DFT results

| Formula | Symmetry | System | Functional | Result |
|---|---|---|---|---|
| Sr5Cr3O12F | P21 | - | r²SCAN+U | nearest neighbours (Cr–O) 1.69 Å; nearest neighbours (Sr–F) 2.44 Å; nearest neighbours (Sr–O) 2.51 Å |
| In2GaBSb2As2 | Pmm2 | - | r²SCAN | lowest optical phonon at the zone centre (negative if imaginary) 42.38 cm⁻¹ |
| MnGeTeO6 | P312 | - | r²SCAN+U+rVV10 | volume 10.9 Å³/atom |
| Li2HgSn2F12 | P312 | (11-20) slab | r²SCAN+rVV10 | surface ionization energy 9.55 eV |
| MnSbSe2Br | Pnma | - | r²SCAN+rVV10 and PBEsol+U | static dielectric constant 27.2 |
| Nb3Cu2Al4 | C2/m | - | PET-OMAD-S (machine-learned potential) | bulk modulus 140 GPa |
| lead bromochloride | Pnma | - | r²SCAN+rVV10 | mean on site force constant (Pb) 45 N/m; mean on site force constant (Br) 43 N/m; mean on site force constant (Cl) 55 N/m |
| Ca2RhCuGa | Imm2 | (110) slab, terminated by a half-occupied layer of Ga, with Ca beneath | r²SCAN | work function 2.97 eV |
| FeGe4P4 | P1 | - | r²SCAN | bulk modulus 103 GPa |
| Ba2SrAl2As4 | C2/m | - | r²SCAN and r²SCAN+rVV10 | electronic permittivity 8.79; ionic permittivity 7.89; refractive index 2.97; birefringence 0.238; reflectance below the gap 0.246; electronic polarisability 43.3 Å³ per formula unit |
| CrSbTe | P213 | - | HSE | electronic permittivity 17.3; refractive index 4.16; birefringence 0.000; reflectance below the gap 0.375; electronic polarisability 15.0 Å³ per formula unit |
| YZrCu2Ga2 | P-6m2 | - | r²SCAN | absorption of a small sphere in water (400 to 700 nm) 17 μm²/μm³; absorption of a small sphere in water (700 to 1350 nm) 7.0 μm²/μm³ |